Calculated properties

Calculations on Nb2Ni9Ga intermetallic (P4/mmm) with r2SCAN meta-GGA yield a real permittivity ε′ at 633 nm of 1.7 and a dielectric loss factor ε″ at 633 nm wavelength of 38.
Calculations on TlCu4Se3 (P4/mmm) with r2SCAN meta-GGA yield a real permittivity ε′ at 633 nm of 10 and a dielectric loss factor ε″ at 633 nm wavelength of 7.8.
Calculations on Y4PdSn8 intermetallic (Pmm2) with r2SCAN meta-GGA yield a real permittivity ε′ at 633 nm of -1.3 and a dielectric loss factor ε″ at 633 nm wavelength of 20.
Calculations on Sn4Sb2AsSe (Fmm2) with r2SCAN+rVV10 yield a real permittivity ε′ at 633 nm of -8.0 and a dielectric loss factor ε″ at 633 nm wavelength of 33.
Calculations on C26H22N6S8 (P-1) with r2SCAN+rVV10 yield a real permittivity ε′ at 633 nm of 3.8 and a dielectric loss factor ε″ at 633 nm wavelength of 2.6.
With r2SCAN+rVV10, we obtain for SrLa2SnO (P4/mmm) a real permittivity ε′ at 633 nm of 3.2 and a dielectric loss factor ε″ at 633 nm wavelength of 11.
Calculations on the hafnium molybdenum antimonide Hf6MoSb2 (P-62m) with r2SCAN meta-GGA yield a real permittivity ε′ at 633 nm of 2.3 and a dielectric loss factor ε″ at 633 nm wavelength of 19.
With r2SCAN meta-GGA, we obtain for Nb5Ge3C (P6_3/mcm) a real permittivity ε′ at 633 nm of 1.4 and a dielectric loss factor ε″ at 633 nm wavelength of 24.
Calculations on Ca2ScPt3Ge4 (P-4m2) with r2SCAN meta-GGA yield a real permittivity ε′ at 633 nm of 2.3 and a dielectric loss factor ε″ at 633 nm wavelength of 16.
Calculations on PdPtAuZn intermetallic (F-43m) with r2SCAN meta-GGA yield a real permittivity ε′ at 633 nm of -5.2 and a dielectric loss factor ε″ at 633 nm wavelength of 18.
With r2SCAN meta-GGA, we obtain for the lanthanum platinum silicide La2PtSi3 (P6/mmm) a real permittivity ε′ at 633 nm of 2.2 and a dielectric loss factor ε″ at 633 nm wavelength of 23.
With r2SCAN meta-GGA, we obtain for Y2Pt2Al intermetallic (C2/c) a real permittivity ε′ at 633 nm of -5.3 and a dielectric loss factor ε″ at 633 nm wavelength of 15.
With r2SCAN meta-GGA, we obtain for ScMg4Ag5 intermetallic (P4/mmm) a real permittivity ε′ at 633 nm of -9.4 and a dielectric loss factor ε″ at 633 nm wavelength of 12.
With r2SCAN meta-GGA, we obtain for Mo2C (P-31m) a real permittivity ε′ at 633 nm of 0.79 and a dielectric loss factor ε″ at 633 nm wavelength of 26.
With r2SCAN meta-GGA, we obtain for the hafnium titanium carbide HfTi5C5 (C2/m) a real permittivity ε′ at 633 nm of 1.1 and a dielectric loss factor ε″ at 633 nm wavelength of 17.
With r2SCAN meta-GGA, we obtain for HfGa2 intermetallic (Imma) a real permittivity ε′ at 633 nm of 6.8 and a dielectric loss factor ε″ at 633 nm wavelength of 27.